Calculated properties

## Ir2ZnAl (space group P4/mmm)
DFT (r2SCAN) results
energy above hull (E_hull): 24 meV/atom
cohesive energy: 5.48 eV/atom
D(EF): 0.22 per eV per atom
band value of the electronic specific heat coefficient: 2.12 mJ/(mol K²)
crystal density: 14.72 g/cm³
ΔHf (incl. SOC): -0.630 eV/atom

## ScMg4Ag5 (space group P4/mmm)
DFT (r2SCAN) results
energy above hull (E_hull): 11 meV/atom
cohesive energy: 2.74 eV/atom
D(EF): 0.37 per eV per atom
band value of the electronic specific heat coefficient: 8.8 mJ/(mol K²)
crystal density: 6.14 g/cm³

## ZrCu2Zn (space group Fm-3m)
DFT (r2SCAN) results
vibrational contribution to the entropy at 50 K: 15.6 J/(mol K)
vibrational contribution to the entropy at 100 K: 50.8 J/(mol K)
vibrational contribution to the entropy at 200 K: 106.8 J/(mol K)
vibrational contribution to the entropy at 298 K: 144.0 J/(mol K)
vibrational contribution to the entropy at 600 K: 212.0 J/(mol K)
vibrational contribution to the entropy at 1000 K: 262.4 J/(mol K)

## TiMo3N4 (space group Pm-3m)
DFT (r2SCAN) results
energy above hull (E_hull): 311 meV/atom
cohesive energy: 5.68 eV/atom
D(EF): 0.55 per eV per atom
band value of the electronic specific heat coefficient: 10.32 mJ/(mol K²)
crystal density: 8.07 g/cm³